According to r²SCAN+rVV10, monoclinic Cs2SrCeSe4 [P2/m, No. 10] has an electron effective mass of 29.00 mₑ.

At the r²SCAN+rVV10 level, orthorhombic Zr3Mn3Co3Si2Ge [Imm2, No. 44] (remark: doubtful) shows an electron effective mass of 1.36 mₑ.

At the r2SCAN level, KScCr2O8 [P-3m1] shows an electron effective mass of 2.00 mₑ.

At the r²SCAN+SOC level, tetragonal Cs4TlI5 [I4, No. 79] (remark: doubtful) shows an electron effective mass of 0.95 mₑ.

According to SCAN+rVV10, rhombohedral Sr2HgO3 [R-3m, No. 166] (remark: doubtful) has an electron effective mass of 0.95 mₑ.

According to r²SCAN+rVV10, C10H6N8 [P21/c] has an electron effective mass of 3.20 mₑ.

According to r²SCAN+U, orthorhombic RbMnP3O9 [Pnma, No. 62] has an electron effective mass of 0.54 mₑ.

At the r²SCAN+rVV10 level, stannite Cu2ZnSiTe4 [I-42m] shows an electron effective mass of 0.23 mₑ.

According to TASK, orthorhombic FrAgS [Cmcm, No. 63] has an electron effective mass of 0.39 mₑ.

At the PBEsol level, orthorhombic CaPb4S5 [Immm, No. 71] shows an electron effective mass of 0.25 mₑ.

According to r2SCAN, rhombohedral LiNO3 [R-3c, No. 167] has an electron effective mass of 4.30 mₑ.

According to r²SCAN+rVV10, monoclinic GeAsSe [C2/m, No. 12] has an electron effective mass of 0.45 mₑ.